Calculated properties

Within optB88-vdW, hexagonal TaGe [P6_3/mmc, no. 194] is found to have a volume of the conventional unit cell of 88.39 Å³ and a number of formula units Z of 2.
Within rVV10, tetragonal Ga2ZnAuSr [I-4m2, no. 119] is found to have a volume of the conventional unit cell (Z = 2) of 220.2 Å³ and a volume per atom of 22.02 Å³.
Pt2Mo-type Ni2V [Immm, no. 71] was studied in MEAM (force field) (remark: doubtful: it relaxed to a cell whose proportions differ from the given one's by over 8%), where its volume of the conventional unit cell (Z = 2) equals 72.85 Å³.
tetragonal GaMnSm [P4/nmm, no. 129] was studied in DFT-PBEsol, where its volume of the conventional unit cell equals 121.3 Å³, its number of formula units Z equals 2 and its volume per atom equals 20.21 Å³.
Within MACE-MPA-0 (machine-learned potential), tetragonal FeIrLuB2 [I-4m2, no. 119] is found to have a volume of the conventional unit cell (10 atoms) of 124.2 Å³.
Within GFN1-xTB (tight binding), monoclinic MoSnTi2S8 [C2/m, no. 12] is found to have a volume of the conventional unit cell of 452.4 Å³, a number of formula units Z of 2 and a volume per atom of 18.85 Å³.
orthorhombic Hg2AgPO4 [Pbam, no. 55] was studied in DFT-r2SCAN, where its volume of the conventional unit cell (Z = 4) equals 500.5 Å³ and its volume per atom equals 15.64 Å³.
orthorhombic permanganate of potash [Pnma, no. 62] was studied in DFT-r2SCAN, where its volume of the conventional unit cell (24 atoms) equals 375.6 Å³.
orthorhombic NaC2H3N4·2H2O [Pnma, no. 62] was studied in r2SCAN+rVV10, where its volume of the conventional unit cell equals 553.6 Å³, its number of atoms in the cell equals 64 and its volume per atom equals 8.650 Å³.
Sr2CaTi3Pd6Sb6 [Fdd2] was studied in DFT-r2SCAN, where its volume of the conventional unit cell (144 atoms) equals 3244 Å³ and its volume per atom equals 22.53 Å³.
K7PbBi2B15O30 [R32] was studied in DFT-r2SCAN, where its volume of the conventional unit cell (hexagonal axes, Z = 3) equals 2368 Å³.
tetragonal Au2RbCsH6 [I-4m2, no. 119] was studied in DFT-r2SCAN, where its volume of the conventional unit cell equals 352.5 Å³, its number of atoms in the cell equals 20 and its volume per atom equals 17.63 Å³.
Within rVV10, tetragonal Bi2YO4Cl [P4/mmm, no. 123] is found to have a volume of the conventional unit cell of 137.0 Å³ and a number of formula units Z of 1.
Y12TlSn3 [P4/mmm] was studied in r2SCAN-L, where its volume of the conventional unit cell equals 451.2 Å³ and its number of formula units Z equals 1.
Within r2SCAN+rVV10, stannite Cu2HgSiTe4 [I-42m] is found to have a volume of the conventional unit cell (16 atoms) of 440.6 Å³.
orthorhombic Nb2InS4 [Imm2, no. 44] was studied in r2SCAN+rVV10, where its volume of the conventional unit cell (14 atoms) equals 304.8 Å³.